Computed values

pyrochlore Cd2Ta2O7 | r²SCAN | total spin moment per formula unit: 0.00 μB
NbAgCo2Ni2 (space group Imm2) | PBEsol+SOC (remark: another spin order may be lower) | total spin moment per formula unit: 1.30 μB
NaN3 (space group R-3m) | r2SCANh | total spin moment per formula unit: 0.00 μB
Cu2Ta4O11 (space group P21/c) | r2SCAN+U | total spin moment per formula unit: 0.00 μB